r2SCAN+rVV10 shifted to the HSE06 gap run on KLiSnS2 (space group #12) finished: long-wavelength refractive index = 2.21, high-frequency dielectric constant ε∞ = 4.88, optical constant n at 589 nm = 2.37, double refraction at long wavelengths = 0.125, birefringence value (Δn) at λ = 589 nm = 0.140, direct-transition absorption onset at α = 1 × 10⁴ cm⁻¹ = 2.55 eV
r2SCAN+rVV10 run on PdTe5 (space group #10) finished: absorptive part of the interband relative permittivity at 3 eV = 7.3, absorptive part of the interband relative permittivity at 5 eV = 2.6
r2SCAN+rVV10 run on C8H12Cl2N2O2 (space group #2) finished: E_above_hull = 273 meV atom⁻¹, cohesive energy per atom = 4.44 eV per atom, volumetric mass density = 1.61 g/cc
DFT (r2SCAN) run on La2Y2Ru (space group #12) finished: net magnetization = 0.10 μB/atom
r2SCAN+U+rVV10 run on Cs2CrCl5 (space group #123) finished: DOS effective mass md* of the conduction band = 5.3 m0, effective DOS Nc (T = 300 K) = 3.1e+20 cm^-3, spacing of the two lowest conduction bands in the spin channel of the CBM = 1.04 eV, effective mass (holes) = 2.9 m0, m*_DOS,h = 4.3 m0, VB effective density of states at 300 K = 2.3e+20 cm^-3
r2SCAN+rVV10 run on tantalum pentachloride (space group #12) finished: enthalpy of formation = -1.65 eV per atom; vs experiment: formation enthalpy -859 kJ/mol (monoclinic, 298 K)
HSE06 + spin-orbit coupling run on C14H16N2O8Zn (space group #2), p-type conduction finished: maximum power factor divided by relaxation time at 300 K = 22 ×10¹⁰ W/(m K² s), maximum power factor divided by relaxation time at 600 K = 41 ×10¹⁰ W/(m K² s), maximum power factor divided by relaxation time at 900 K = 47 ×10¹⁰ W/(m K² s)
DFT (r2SCAN) run on Y3Ni2Zn (space group #123) finished: real dielectric function ε1(633 nm) = -1.4, dielectric loss factor ε″ at 633 nm wavelength = 8.7
DFT (r2SCAN) run on NaY(PO4)F (space group C2/m), at 300 K finished: frequency at which the normalised accumulated lattice thermal conductivity reaches 50% = 68 cm^-1, frequency at which the normalised accumulated lattice thermal conductivity reaches 90% = 290 cm^-1
DFT (r2SCAN) run on SrAgO2 (space group #12), +2.4% uniaxial strain along [001] finished: length of lattice vector a = 7.153 Å, b-axis lattice constant = 9.489 Å, unit-cell parameter c = 3.673 Å, volumetric mass density = 6.062 g/cc, mean nearest-neighbour distance = 2.173 Å, smallest first-neighbour distance of silver = 2.054 Å
r2SCAN+rVV10 run on Sr2MnNpSe5 (space group Cmc21) finished: shortest Mn–Se bond length = 2.43 Å, shortest Np–Se bond length = 2.77 Å, shortest Sr–Se bond length = 3.08 Å
r2SCAN+DMFT at 600 K, paramagnetic run on Ti4O5 (space group #87), double counting: following, kelvin: 600 finished: Eg (DMFT, paramagnetic) = 0.0 eV
hybrid DFT (HSE06) run on luzonite Ga3AlAs4 (space group P-43m), (110) surface, ending in Ga2As2 over GaAlAs2, from the bulk band edges finished: CBM depth below vacuum = 3.79 eV
HSE06 with r2SCAN's spin-orbit shift run on LaOCl/BiTeBr vdW heterojunction finished: calculated bandgap of LaOCl = 5.90 eV
DFT (r2SCAN) run on MgHgS2 (space group #156) finished: electron band mass = 0.16 m0
hybrid DFT (HSE06) run on MnFeO(PO4) (space group #62) finished: HSE06 mean altermagnetic band splitting = 0.0093 eV
hybrid DFT (HSE06) run on Ag3PtBr6F2 (space group #12) finished: maximum absolute site-projected moment within Ag spheres = 0.32 μ_B
DFT (r2SCAN) run on Er2Au5F21 (space group #2) finished: DOS effective mass md* of the conduction band = 13 m0, effective DOS Nc (T = 300 K) = 1.2e+21 cm^-3, energy separation to the next conduction band = 0.12 eV, effective mass (holes) = 31 m0, m*_DOS,h = 17 m0, VB effective density of states at 300 K = 1.7e+21 cm^-3
DFT (PBEsol) run on CrGe2 (space group #180), on the lattice of CrSi2 (remark: without LO-TO splitting) finished: maximum zone-center phonon frequency (no LO-TO splitting) = 366 cm^-1
DFT (r2SCAN) run on 3R-silver aluminate finished: enthalpy of formation = -2.18 eV per atom
DFT (PBEsol) run on Pb2SiGe3 (space group #8), at 6 GPa finished: electronic DOS in a window of about ±0.2 eV centered on the Fermi energy = 0.084 states/eV per atom
DFT (PBEsol) run on HfNi4Zn2Ge (space group #123) finished: electronic DOS in a window of about ±0.2 eV centered on the Fermi energy = 0.560 states/eV per atom, G_Hill = 52.54 GPa, polycrystalline Young's modulus (Hill) = 143.1 GPa, stiffness matrix element C11 = 275.7 GPa, stiffness matrix element C12 = 82.27 GPa, stiffness matrix element C13 = 159.5 GPa
r2SCAN+rVV10 run on Hf3TeSe2 (space group P-62m) finished: bulk modulus = 129 GPa
DFT (r2SCAN) run on Sc4RuPd2Sn (space group #166) finished: resistivity–mean free path product along the worst axis = 31.7 ×10⁻¹⁶ Ω m²
r2SCAN+rVV10 run on Ru(0001) on Hf-ended SrHfO3(010) (orthorhombic perovskite structure) finished: metal–substrate distance = 2.09 Å
r2SCAN+rVV10 run on Cs3Rb2BaBr6 (space group #12) finished: number of electrons in occupied 5p states per Cs atom = 6.0, centroid of the occupied Cs 5p PDOS (EF = 0) = -11.53 eV, number of electrons in occupied 4p states per Rb atom = 6.0, centroid of the occupied Rb 4p PDOS (EF = 0) = -13.90 eV, number of electrons in occupied 5p states per Ba atom = 5.8, centroid of the occupied Ba 5p PDOS (EF = 0) = -15.93 eV
optPBE-vdW run on HfTiNbPd (space group #35) finished: atomic volume = 17.9 Å³/atom
DFT (r2SCAN) run on RhAsSe (space group #198), -0.75% biaxial strain in the (111) plane finished: static dielectric constant ε0 = 22.3
r2SCAN+U run on fresnoite-type K2V3O8 finished: E_above_hull = 0.0 meV atom⁻¹, volumetric mass density = 2.87 g/cc
r2SCAN+rVV10 run on glassy Ta0.5Zr0.3La0.2O2.15 (remark: a learned potential made the glass) finished: electronic dielectric constant = 4.38, static dielectric constant = 23.4
DFT (r2SCAN) run on Y2HfIr2In3 (space group Amm2) finished: absorptive part of the interband relative permittivity at 3 eV = 14, absorptive part of the interband relative permittivity at 5 eV = 8.2
DFT (r2SCAN) run on Ni12ZnB5 (space group #71) finished: enthalpy of formation = -0.24 eV per atom